DFT results

At the r²SCAN+U level, MnLaSrO4 in I4mm shows an energy above hull of 1 meV/atom, a states at Fermi level of 0.14 per eV per atom, an unenhanced Sommerfeld coefficient of 2.38 mJ/(mol K²) and a density of 6.07 g/cm³. At the r²SCAN+rVV10 level, GdCsS2 in P63/mmc shows a vibrational entropy (50 K) of 22.4 J/(mol K), a vibrational entropy (100 K) of 58.8 J/(mol K), a vibrational entropy (200 K) of 114.0 J/(mol K), a vibrational entropy (298 K) of 150.8 J/(mol K), a vibrational entropy (600 K) of 218.4 J/(mol K) and a vibrational entropy (1000 K) of 268.8 J/(mol K). According to PBEsol+DMFT, PtRu2Sc3 in P4/mmm has an electronic heat capacity coefficient γ of 5.358 mJ/(mol K²). At the r2SCAN meta-GGA level, Ta4NbIn in C2/m shows an energy above hull of 63 meV/atom, a cohesive energy of 6.76 eV/atom, a states at Fermi level of 0.69 per eV per atom, an unenhanced Sommerfeld coefficient of 9.72 mJ/(mol K²), a density of 13.86 g/cm³ and a formation energy with spin-orbit coupling of 0.012 eV/atom. At the r2SCAN meta-GGA level, CaYGa3 in Cmcm shows an energy above hull of 2 meV/atom, a cohesive energy of 3.62 eV/atom, a states at Fermi level of 0.42 per eV per atom, an unenhanced Sommerfeld coefficient of 4.90 mJ/(mol K²) and a density of 4.92 g/cm³. According to r2SCAN meta-GGA, Nb5WMn4 in P4/mmm has a cohesive energy of 5.26 eV/atom, a states at Fermi level of 0.54 per eV per atom, an unenhanced Sommerfeld coefficient of 12.7 mJ/(mol K²), a density of 9.74 g/cm³ and a formation energy with spin-orbit coupling of 0.047 eV/atom. At the r2SCAN meta-GGA level, lithium scandium tetrafluoride (LiScF4) in I41/a shows a vibrational entropy (50 K) of 4.8 J/(mol K), a vibrational entropy (100 K) of 23.4 J/(mol K), a vibrational entropy (200 K) of 72.6 J/(mol K), a vibrational entropy (298 K) of 116.4 J/(mol K), a vibrational entropy (600 K) of 209.4 J/(mol K) and a vibrational entropy (1000 K) of 282.6 J/(mol K). At the r²SCAN+U, harmonic, at constant volume level, tetragonal strontium magnesium molybdate (Sr2MgMoO6) (element: Sr) shows a harmonic heat capacity at 298 K by r2SCAN+U of 196 J/(mol K). According to PBEsol+DMFT, Au7Ni2 in P-31m has an electronic heat capacity coefficient γ of 25.776 mJ/(mol K²). At the r²SCAN, quasi-harmonic to first order, at constant pressure, with the electrons' part, if any level, MnCrSi2 in P21 shows a heat capacity at constant pressure at 300 K by r2SCAN of 86.4 J/(mol K). At the r²SCAN+rVV10 level, Na3InPu3Se8 in R-3m shows an energy above hull of 38 meV/atom, a cohesive energy of 4.09 eV/atom, a states at Fermi level of 0.57 per eV per atom, an unenhanced Sommerfeld coefficient of 20.2 mJ/(mol K²), a density of 6.33 g/cm³ and a formation energy with spin-orbit coupling of -1.500 eV/atom. According to a learned potential, harmonic, on a structure that the potential relaxed and DFT didn't, Ba2Pd7 in R-3m has a ratio of the lowest phonon gap's upper edge to its lower (1 if there is no gap) by a learned potential of 1, a zero-point energy by a learned potential of 22.2 meV per atom and a vibrational entropy at 298 K by a learned potential of 372.6 J/(mol K). According to r2SCAN meta-GGA, NiPuAsN in P4/nmm has an energy above hull of 0.0 meV/atom, a cohesive energy of 4.91 eV/atom, a states at Fermi level of 0.62 per eV per atom, an unenhanced Sommerfeld coefficient of 5.80 mJ/(mol K²), a density of 10.58 g/cm³ and a formation energy with spin-orbit coupling of -1.038 eV/atom. According to r²SCAN+rVV10, Y8Si3Te4S in R-3m has an energy above hull of 5 meV/atom, a cohesive energy of 5.40 eV/atom, a states at Fermi level of 0.28 per eV per atom, an unenhanced Sommerfeld coefficient of 10.4 mJ/(mol K²), a density of 5.22 g/cm³ and a formation energy with spin-orbit coupling of -1.502 eV/atom. At the PBEsol+DMFT level, Co4Ir in C2/m (uniaxial strain ε = -2.4% along [100]) shows an electronic heat capacity coefficient γ of 49.785 mJ/(mol K²). According to r2SCAN meta-GGA, AuTiZr2O in P4/mmm has an energy above hull of 45 meV/atom, a cohesive energy of 5.86 eV/atom, a states at Fermi level of 0.48 per eV per atom, an unenhanced Sommerfeld coefficient of 5.65 mJ/(mol K²), a density of 9.02 g/cm³ and a formation energy with spin-orbit coupling of -1.418 eV/atom. At the a learned potential, harmonic, at constant volume, on a structure that the potential relaxed and DFT didn't level, VMnNaO4 in R-3 shows a harmonic heat capacity at 298 K by a learned potential of 135.8 J/(mol K). According to r²SCAN+U, Fe2LaSrO6 in P21/m has an energy above hull of 7 meV/atom, a states at Fermi level of 0.13 per eV per atom, an unenhanced Sommerfeld coefficient of 3.0 mJ/(mol K²) and a density of 6.11 g/cm³. According to r2SCAN meta-GGA, NiLuP in P63/mmc has an energy above hull of 0.0 meV/atom, a cohesive energy of 5.41 eV/atom, a states at Fermi level of 0.38 per eV per atom, an unenhanced Sommerfeld coefficient of 2.70 mJ/(mol K²) and a density of 9.23 g/cm³. At the r2SCAN meta-GGA level, Zn6CaSr2 in P6/mmm shows an energy above hull of 18 meV/atom, a cohesive energy of 1.86 eV/atom, a states at Fermi level of 0.67 per eV per atom, an unenhanced Sommerfeld coefficient of 14.22 mJ/(mol K²) and a density of 4.67 g/cm³. At the r2SCAN meta-GGA level, chalcopyrite copper gallium diselenide (CuGaSe2) shows a mean linear thermal expansion coefficient at 300 K of 8.974 10⁻⁶/K, a mean Grüneisen parameter at 300 K of 1.050, a heat capacity at constant pressure at 300 K of 95.28 J/(mol K) and an entropy at 298.15 K of 144.40 J/(mol K). Measurements on it find a linear thermal expansion coefficient of 13 10⁻⁶/K (chalcopyrite, along a). According to DFT (PBEsol), AuCuY2 in Fm-3m has a lowest optical phonon at the zone centre (negative if imaginary) of 60.87 cm⁻¹, a mean linear thermal expansion coefficient at 300 K of 12.80 10⁻⁶/K, a mean Grüneisen parameter at 300 K of 1.754, a heat capacity at constant pressure at 300 K of 101.40 J/(mol K) and an entropy at 298.15 K of 188.16 J/(mol K). According to PET-OMAD-S (machine-learned potential), Ga4PAs2Sb in Pmm2 has a lowest optical phonon at the zone centre (negative if imaginary) of 56.44 cm⁻¹, a mean linear thermal expansion coefficient at 300 K of 6.002 10⁻⁶/K, a mean Grüneisen parameter at 300 K of 0.680, a heat capacity at constant pressure at 300 K of 185.92 J/(mol K) and an entropy at 298.15 K of 267.76 J/(mol K). At the r2SCAN meta-GGA level, GeVO2 in R-3m shows an energy above hull of 184 meV/atom, a cohesive energy of 5.38 eV/atom, a states at Fermi level of 0.18 per eV per atom, an unenhanced Sommerfeld coefficient of 1.68 mJ/(mol K²) and a density of 5.43 g/cm³.